Calculated properties

[r2SCAN meta-GGA] Sc6Fe2In in Immm: mean Bader basin volume (Sc) = 15.3 Å³, mean Bader basin volume (Fe) = 28.2 Å³, mean Bader basin volume (In) = 40.9 Å³
[r2SCAN meta-GGA] LiDyO2 in Pnma: mean Bader basin volume (Li) = 3.1 Å³, mean Bader basin volume (Dy) = 13.6 Å³, mean Bader basin volume (O) = 16.3 Å³
[r2SCAN meta-GGA] AgZn8Ga5 in I-4: mean Bader basin volume (Ag) = 19.8 Å³, mean Bader basin volume (Zn) = 15.5 Å³, mean Bader basin volume (Ga) = 18.6 Å³
[r2SCAN+rVV10] C7H6Cl2N4 in P21/c: mean Bader basin volume (C) = 8.4 Å³, mean Bader basin volume (H) = 6.2 Å³, mean Bader basin volume (N) = 13.6 Å³, mean Bader basin volume (Cl) = 29.9 Å³
[r2SCAN meta-GGA] AgNbS4 in P1: mean Bader basin volume (Ag) = 23.3 Å³, mean Bader basin volume (Nb) = 12.3 Å³, mean Bader basin volume (S) = 25.1 Å³
[r2SCAN meta-GGA] Li3CeSc2Se6 in C2/m: mean Bader basin volume (Li) = 4.1 Å³, mean Bader basin volume (Ce) = 20.3 Å³, mean Bader basin volume (Sc) = 10.9 Å³, mean Bader basin volume (Se) = 35.5 Å³
[r2SCAN+rVV10] K2CaCl6 in C2/m: mean Bader basin volume (K) = 21.6 Å³, mean Bader basin volume (Ca) = 13.7 Å³, mean Bader basin volume (Cl) = 33.1 Å³
[r2SCAN+rVV10] C13H15F5OZn in P-1: mean Bader basin volume (Zn) = 14.5 Å³, mean Bader basin volume (H) = 7.0 Å³, mean Bader basin volume (C) = 8.5 Å³, mean Bader basin volume (O) = 13.4 Å³, mean Bader basin volume (F) = 15.7 Å³
[r2SCAN+rVV10] FrMgBr3 in P6_3/mmc: mean Bader basin volume (Fr) = 42.4 Å³, mean Bader basin volume (Mg) = 5.8 Å³, mean Bader basin volume (Br) = 38.4 Å³
[r2SCAN meta-GGA] YB3O6 in Ibam: mean Bader basin volume (Y) = 12.4 Å³, mean Bader basin volume (B) = 1.3 Å³, mean Bader basin volume (O) = 13.6 Å³
[r2SCAN meta-GGA] RuPS in P2_1/c: mean Bader basin volume (Ru) = 13.9 Å³, mean Bader basin volume (P) = 15.1 Å³, mean Bader basin volume (S) = 16.1 Å³
[r2SCAN meta-GGA] Sr2Cu3P4 in Ibam: mean Bader basin volume (Sr) = 17.8 Å³, mean Bader basin volume (Cu) = 13.2 Å³, mean Bader basin volume (P) = 22.4 Å³
[r2SCAN meta-GGA] RhCu5 in Cmmm: mean Bader basin volume (Rh) = 15.5 Å³, mean Bader basin volume (Cu) = 11.2 Å³
[r2SCAN meta-GGA] EuAg2Al3 in P6/mmm: mean Bader basin volume (Eu) = 20.2 Å³, mean Bader basin volume (Ag) = 24.0 Å³, mean Bader basin volume (Al) = 16.4 Å³
[r2SCAN meta-GGA] KBa4B3N6 in Im-3m: mean Bader basin volume (K) = 15.5 Å³, mean Bader basin volume (Ba) = 26.0 Å³, mean Bader basin volume (B) = 4.0 Å³, mean Bader basin volume (N) = 21.5 Å³
[r2SCAN meta-GGA] SrHfZrIr2 in I-4m2: mean Bader basin volume (Sr) = 18.9 Å³, mean Bader basin volume (Hf) = 16.2 Å³, mean Bader basin volume (Zr) = 15.6 Å³, mean Bader basin volume (Ir) = 31.9 Å³